Calculated properties

crystal & space group & case & method & remark & result \\
\hline
CaZrO3/SrHfO3 heterostructure on a (001) CaZrO3 substrate & - & - & a dielectric-dependent hybrid + spin-orbit coupling & - & VBO (CaZrO3 relative to SrHfO3) 0.047 eV; calculated bandgap of CaZrO3 6.155 eV; calculated bandgap of SrHfO3 6.328 eV \\
RaLaZnAmO5 & Fmmm & - & r2SCAN meta-GGA & - & principal EFG component Vzz at the Ra site -17.1 ×10²¹ V/m²; ηQ(Ra) 0.19; principal EFG component Vzz at the La site 10.6 ×10²¹ V/m²; ηQ(La) 0.25; absolute value of eQV_zz/h at the lanthanum nucleus 53.0 MHz; highest pure quadrupole resonance frequency of lanthanum 11.3 MHz \\
Ruddlesden-Popper Sr3Cr2O7 & I4/mmm & - & r²SCAN+U & - & single-crystal elastic constant C11 237 GPa; single-crystal elastic constant C12 111 GPa; single-crystal elastic constant C13 94.5 GPa; single-crystal elastic constant C33 272 GPa; single-crystal elastic constant C44 79.1 GPa; single-crystal elastic constant C66 106 GPa \\
In2AlP2As & I-4m2, No. 119 & (001) in-plane biaxial strain of -1.6% & r2SCAN meta-GGA & without LO-TO splitting & ω_max(Γ) 412 1/cm \\